Computed values

r2SCAN meta-GGA run on thallium tetrafluoroberyllate in No. 62 finished: electron band mass = 0.68 m₀
DFT (PBEsol) run on BaCsSb in No. 129 finished: K0 = 13 GPa
r2SCAN meta-GGA run on Fe2MnPt9 in No. 123 (remark: metallic, and in good metals electrons carry most of the heat) finished: ratio of bulk to shear moduli (K/G) = 2.59, longitudinal wave velocity = 4.50 km s⁻¹, S-wave velocity VS = 2.27 km s⁻¹, mean sound velocity vm = 2.55 km s⁻¹, Debye characteristic temperature = 309 K, minimum lattice thermal conductivity κ_min = 0.84 W/m·K
r2SCAN meta-GGA run on AuSiY in No. 194 finished: C33 = 116.6 GPa, C44 = 49.92 GPa, νH = 0.286, longitudinal sound speed in the polycrystalline material = 4.610 km s⁻¹, S-wave velocity of the polycrystalline material = 2.523 km s⁻¹, θD^el = 305.2 K
r2SCAN with HSE06 band edges run on Y3Si5/In2AsP(110) interface (remark: this method failed a lab check: a barrier's change between two contacts on one III–V crystal; this method failed a lab check: a barrier's change between two nitrides or other such compounds on Si or Ge) finished: n-SBH = -0.35 eV, p-SBH = 1.10 eV
HSEsol run on HfZrVN2 in R3m finished: N(E) within ~0.2 eV of EF = 0.340 states/eV per atom
HSE06 hybrid DFT run on ordered Mg0.125Zn0.875O in No. 8, Co_Mg finished: trap level Et − Ev (+1/0) = 1.04 eV, trap depth Ec − Et (+1/0) = 1.77 eV
HSE06 with spin-orbit coupling where it matters, over all directions run on SbSe2Tl in No. 15, carriers: both finished: electron band mass = 0.32 m₀
r2SCAN+rVV10 run on ordered Cd0.8Zn0.2S in No. 36 finished: magnetization M = 0.0 μB per atom
r2SCAN+rVV10 run on B-terminated ScB2(0001)/TiN(001) interface (remark: this method failed its lab check) finished: interface separation energy = 2.85 J m⁻², Wad (capped at 2γ_metal) = 2.85 J m⁻², angle of contact = 53 °
r2SCAN meta-GGA run on CHf3Zn3 in No. 227 finished: reflectivity at 450 nm = 48 %, reflectivity at 550 nm = 51 %, reflectivity at 633 nm = 54 %, reflectivity at 650 nm = 55 %
r2SCAN meta-GGA run on Ag4CuPd in No. 12 finished: real permittivity ε′ at 633 nm = -9.0, imaginary part of the relative permittivity at 633 nm = 8.9
r2SCAN meta-GGA run on Pd4Sc3Si6Y2 in No. 71 finished: absorptive part ε2 of the interband dielectric function averaged from 800 to 2500 nm = 24
DFT (PBEsol) run on Ba2MoNbO6 in No. 225, pressurized to 10 GPa (remark: not the ground state) finished: unit cell dimension a = 7.961 Å, density ρ = 7.366 g/cm^3, average nearest-neighbour interatomic distance = 2.151 Å, shortest Ba–neighbor distance in the first coordination shell = 2.815 Å, distance from barium to the furthest atom in its first coordination sphere = 2.815 Å, ΔV/V = -4.614 %
r2SCAN+rVV10 run on TiSi-terminated Ti5Si3(0001)/Au(001) interface (remark: this method failed its lab check) finished: interface separation energy = 2.78 J m⁻², Wad (capped at 2γ_metal) = 2.78 J m⁻², angle of contact = 6 °
r2SCAN shifted to the HSE06 gap run on Hf2ON2 in C2/m finished: n(589 nm) nearly ⊥ bc = 2.58, refractive index along the b axis at 589 nm = 2.66, principal refractive index at 589 nm (axis inclined 4° to c) = 2.71
r2SCAN+rVV10 run on Ag3La4Sb8 in No. 121 finished: ε2 at 0.5 eV excluding the intraband (Drude) term = 30, ε2 at 0.75 eV excluding the intraband (Drude) term = 24, ε2 at 1 eV excluding the intraband (Drude) term = 15, ε2 at 1.25 eV excluding the intraband (Drude) term = 10, ε2 at 1.5 eV excluding the intraband (Drude) term = 8.2, ε2 at 2 eV excluding the intraband (Drude) term = 10
r2SCAN+rVV10 run on Ba2MgAs2 in Cmc21 finished: mean on-site interatomic force constant (IFC) for Ba = 69 N/m, mean on-site interatomic force constant (IFC) for Mg = 70 N/m, mean on-site interatomic force constant (IFC) for As = 80 N/m
r2SCAN meta-GGA run on FeGe4La2Pt3 in No. 115 finished: magnitude of the Fe spin magnetic moment with spin-orbit coupling = 2.88 μ_B
r2SCAN meta-GGA run on CrCmO4Cl in C2/m finished: volume per atom = 17 Å³ per atom
r2SCAN meta-GGA run on holmium digermanate in No. 227 finished: density ρ = 8.09 g/cm^3, energy above the lowest-energy combination of other phases = -51 meV atom⁻¹
r2SCAN+rVV10 run on a-Si0.58H0.42 (2.048 g/cm3) (remark: a learned potential made the glass) finished: constant-volume specific heat (harmonic approximation, 500 K) = 1.12 J g⁻¹ K⁻¹, constant-volume specific heat (harmonic approximation, 600 K) = 1.19 J g⁻¹ K⁻¹
r2SCAN meta-GGA run on Mg4Rh7Ge6 in Im-3m finished: formation energy of the most stable exchange antisite pair = 1.17 eV
r2SCAN meta-GGA run on hcp technetium finished: hyperbolic window width = 0.00 eV, absorptive part ε2 of the interband dielectric function averaged from 800 to 2500 nm = 57